Simulation summary

## monoclinic Fr2Cu3CoF12 in No. 12
r2SCAN+U results
unit cell volume: 547.6 Å³
number of formula units Z: 2

## tetragonal Na2N3I in No. 127
DFT-PBEsol results
unit cell volume (12 atoms): 223.7 Å³

## rhombohedral MoSn2S6 in No. 148
DFT (LDA) results
unit cell volume (hexagonal axes, 27 atoms): 541.9 Å³
volume per atom: 20.07 Å³

## monoclinic LaFeC2 in No. 9
PET-OMat-S (machine-learned potential) results
unit cell volume: 218.4 Å³
number of atoms in the cell: 16